[r2SCAN+rVV10] C30H32N6O2 in P-1: cell volume V = 618.1 Å³, number of formula units Z = 1
[PBEsol] In4P2BiSb in P-4m2: cell volume V (8 atoms) = 243.6 Å³
[r2SCAN+rVV10] SnY4Te3 in #65: cell volume V = 469.8 Å³, number of atoms in the cell = 16
[r2SCAN] Li2SiS3 in P42/mnm: cell volume V (Z = 4) = 488.4 Å³
[r2SCAN+U] Ta2IrFeO8 in #35: cell volume V (Z = 4) = 542.9 Å³, volume per atom = 11.31 Å³
[r2SCAN+rVV10] SnAu2Ba2SbGe4 in #38: cell volume V (20 atoms) = 491.6 Å³
[vdW-DF2] Mg4LaCa in #71: cell volume V (12 atoms) = 358.0 Å³
[r2SCAN] high-temperature hexagonal cesium copper trichloride in #194: cell volume V = 266.9 Å³, number of formula units Z = 2
[r2SCAN] Zn2Cd3Se3TeS in #8: cell volume V = 531.8 Å³, number of atoms in the cell = 20, volume per atom = 26.59 Å³
[r2SCAN] WMo3 in P2/m: cell volume V (4 atoms) = 63.07 Å³
[PBE] In3BNP3 in Amm2: cell volume V = 314.3 Å³, number of atoms in the cell = 16
[optB88-vdW] GaInNAs in #156: cell volume V (Z = 3) = 241.8 Å³
[r2SCAN+rVV10] Ba16CsO16 in #65: cell volume V (66 atoms) = 1732 Å³
[r2SCAN] CuUBa2S6 in #225: cell volume V = 964.2 Å³, number of formula units Z = 4
[r2SCAN] Mn5Cr3As8 in #12: cell volume V = 553.3 Å³, number of atoms in the cell = 32
[MS1] MgBeZn2Se4 in P3m1: cell volume V = 180.0 Å³, number of atoms in the cell = 8
[r2SCAN+U] Mn2Sr2BaSi4O14 in #5: cell volume V (46 atoms) = 588.8 Å³
[HSE06] PbNiO3 in #148 (remark: doubtful: it relaxed to a cell whose proportions differ from the given one's by over 8%): cell volume V (hexagonal axes) = 501.9 Å³, number of formula units Z = 6
[HSE06] Zn4S3O in P63mc: cell volume V (Z = 2) = 282.5 Å³, volume per atom = 17.66 Å³
[PBEsol] Pt2Mo in #227: cell volume V = 377.4 Å³, number of atoms in the cell = 24
[PBE] NbTaP2 in #26: cell volume V = 147.0 Å³, number of formula units Z = 2
[r2SCAN] AlTmO3 in #62: cell volume V = 198.0 Å³, number of atoms in the cell = 20
[MACE-MPA-0 (machine-learned potential)] Ni2FeMn in #47 (remark: doubtful: it relaxed to a cell whose proportions differ from the given one's by over 8%): cell volume V (Z = 1) = 46.29 Å³
[r2SCAN] Ru5Ti in #65: cell volume V (Z = 2) = 167.8 Å³